DFT-PBEsol gives tetragonal cesium silver indium bromide (Cs2AgInBr6) in P4/mmm a conventional cell volume of 329.3 Å³, a number of formula units Z of 1 and a volume per atom of 32.93 Å³. DFT-r2SCAN gives monoclinic Tl2F3 in C2/m a unit cell volume (20 atoms) of 396.8 Å³. DFT-PBEsol gives rhombohedral ScGe3B3 in R3m a unit cell volume (hexagonal axes) of 346.1 Å³, a number of formula units Z of 3 and a volume per atom of 16.48 Å³. N12 gives tetragonal lead tungstate a volume of the conventional unit cell of 358.6 Å³ and a number of atoms in the cell of 24. rev-vdW-DF2 predicts that rhombohedral dihafnium silicide (Hf2Si) in R-3m has a volume of the unit cell (hexagonal axes) of 186.6 Å³ and a number of formula units Z of 3. r2SCAN+SOC predicts that hexagonal Ti4C2AsSe in P-6m2 has a conventional cell volume (8 atoms) of 106.7 Å³. DFT-r2SCAN predicts that triclinic NaBTeO5 in P-1 has a volume of the unit cell of 161.8 Å³ and a number of formula units Z of 2. r2SCAN+rVV10 predicts that CsHf12In3Bi3 in C2/m has a unit cell volume of 1869 Å³, a number of atoms in the cell of 76 and a volume per atom of 24.59 Å³. DFT-PBEsol predicts that cotunnite (lead chloride) has a unit cell volume (12 atoms) of 307.2 Å³. r2SCAN+U+rVV10 gives orthorhombic Ag2MnCl4 in Cmmm a unit cell volume of 323.1 Å³ and a number of formula units Z of 2. DFT-HSE06 predicts that tetragonal Zn15Sn2Ge15As32 in P-4 has a volume of the unit cell (64 atoms) of 1512 Å³. rVV10 gives MoTe2 in P-6m2 a conventional cell volume (Z = 1) of 86.55 Å³. PET-OMAD-S (machine-learned potential) gives hexagonal Ti2Cu2InGa in P-6m2 a conventional cell volume of 90.65 Å³ and a number of formula units Z of 1. SevenNet-0+D3(BJ) (machine-learned potential) gives orthorhombic Si2As2O in Cmc21 (remark: doubtful: it relaxed to a cell whose proportions differ from the given one's by over 8%) a unit-cell volume (Z = 4) of 404.0 Å³. DFT-PBEsol predicts that monoclinic AlGa3GeO8 in Cm has a unit cell volume (26 atoms) of 276.4 Å³ and a volume per atom of 10.63 Å³. DFT-HSE06 predicts that orthorhombic Mn5Ru in Amm2 (remark: doubtful: it relaxed to a cell whose proportions differ from the given one's by over 8%) has a volume of the unit cell (Z = 2) of 129.5 Å³.